DFT results

crystal	symmetry	method	remark	magnetic moment [μB/formula unit]
CdGa2GeN4	Pmn2_1, #31	r2SCANh	-	0.00
Ce4N2Se3	Pnma, #62	r2SCAN meta-GGA	-	4.00
Sb3Sn	R-3m, #166	r2SCAN+rVV10	-	0.00
KSe2Y	P6_3/mmc, #194	r2SCAN meta-GGA	-	0.00
YCr	Pbcm	r2SCAN meta-GGA	the magnetic order is undecided	0.6
Cu3GdPtZn	R3m, #160	r2SCAN+rVV10	-	0.00
CsEuF3	Pm-3m, #221	r2SCAN+rVV10	the magnetic order is undecided	7.0
Br3HI2W2	Cm, #8	r2SCAN+U+rVV10	-	0.00
F3LiMn	Fddd, #70	r2SCAN meta-GGA	-	0.00
B6CrZr2	P6/mmm, #191	r2SCAN meta-GGA	-	2.24
Cd2NiSr	Cmcm, #63	r2SCAN meta-GGA	-	0.00
LiOCN (lithium cyanate)	R3m, #160	r2SCAN+D4	-	0.00
AgNiPt2	R3m, #160	r2SCAN meta-GGA	-	1.4
SnVY	P4/nmm, #129	r2SCAN meta-GGA	-	0.00
ScIn2S4	Cmmm	r2SCAN+rVV10	-	0.00
Sr11Bi10	Immm	r2SCAN+rVV10	-	0.00